First-principles data

[r²SCAN] Sr2B (strontium boride) (space group C2/m, monoclinic): unit cell volume = 3643 Å³, number of atoms in the cell = 96
[PET-OMAD-S+D3(BJ) (machine-learned potential)] Cd4Hg2SeS5 (space group P3m1): unit cell volume (12 atoms) = 296.6 Å³
[MACE-MPA-0+D3(BJ) (machine-learned potential)] monoclinic K2SnCl6: unit cell volume (18 atoms) = 496.0 Å³
[r²SCAN] Ti3Fe9Si4 (titanium iron silicide) (space group Cmmm, orthorhombic): volume of the unit cell (64 atoms) = 710.4 Å³
[r²SCAN+rVV10] KCdAuS2 (potassium cadmium gold sulfide) (space group P2/c, monoclinic): unit-cell volume = 252.9 Å³, number of atoms in the cell = 10
[GGA-PBEsol] NaBaHfNbO6 (space group F-43m, cubic): unit cell volume = 532.6 Å³, number of atoms in the cell = 40
[GGA-PBE] CdHg5S6 (space group C2): unit cell volume (Z = 2) = 624.9 Å³, volume per atom = 26.04 Å³
[HSE] Sc-Ag-Ga compound ScAgGa (space group Imm2, orthorhombic): conventional cell volume = 224.5 Å³, number of formula units Z = 4
[SG4] Cd2SnGeP4 (space group Aem2): volume of the conventional unit cell = 753.4 Å³, number of formula units Z = 4
[GGA-PBEsol] In4SSe5 (space group C2/m, monoclinic): cell volume V (20 atoms) = 500.2 Å³, volume per atom = 25.01 Å³
[r²SCAN+rVV10] AgHg2GaS4 (silver mercury gallium sulfide) (space group I-42m, tetragonal): unit cell volume (16 atoms) = 373.6 Å³
[r²SCAN] MoMnAlC (molybdenum manganese aluminum carbide) (space group P-3m1, trigonal): unit cell volume (8 atoms) = 98.24 Å³
[PET-OMat-S (machine-learned potential)] Be4CdSe2Te3 (space group R3m, rhombohedral): conventional cell volume (hexagonal axes) = 687.2 Å³, number of atoms in the cell = 30
[LDA] Al4SbAs3 (space group Amm2): unit cell volume (16 atoms) = 381.0 Å³
[TPSS] Li2MgGeSe3S (space group P1, triclinic): unit cell volume = 191.6 Å³, number of atoms in the cell = 8
[r²SCAN] TaNiP (tantalum nickel phosphide) (space group Pnma, orthorhombic): volume of the conventional unit cell = 153.0 Å³, number of formula units Z = 4
[GGA-PBEsol] Sr6CuN (strontium copper nitride) (space group C2/m, monoclinic): conventional cell volume (Z = 2) = 597.4 Å³
[HSE] Na3ScCl6 (sodium scandium chloride) (space group R3, rhombohedral): conventional cell volume (hexagonal axes) = 754.6 Å³, number of formula units Z = 3
[PET-MAD-S 1.6+D3(BJ) (machine-learned potential)] PoBiBr (space group P3m1, trigonal): volume of the conventional unit cell = 105.9 Å³, number of atoms in the cell = 3
[GGA-PBEsol] AgSbS (space group Pnma, orthorhombic): unit-cell volume (Z = 4) = 312.9 Å³
[GGA-PBE] LuNi2Si2 (lutetium nickel silicide) (space group I4/mmm, tetragonal): conventional cell volume (Z = 2) = 145.9 Å³
[GGA-PBEsol] hexagonal MnFeP (space group P-62m, hexagonal): cell volume = 99.88 Å³, number of atoms in the cell = 9, volume per atom = 11.10 Å³
[WC] V-Pt compound V5Pt (space group C2/m, monoclinic): volume of the unit cell = 160.3 Å³, number of formula units Z = 2, volume per atom = 13.36 Å³
[r²SCAN] Ge4O2SBr2 (space group C2/m, monoclinic): unit cell volume = 389.3 Å³, number of formula units Z = 2, volume per atom = 21.63 Å³